Computed values

crystal; symmetry; theory; result
ZrBe2H2; P-3m1, No. 164; DFT-r2SCAN; unit cell volume (Z = 1) 41.90 Å³
ZrAl8C7; R-3m; r2SCAN+rVV10; "unit cell volume (hexagonal axes) 557.8 Å³; number of formula units Z 3; volume per atom 11.62 Å³"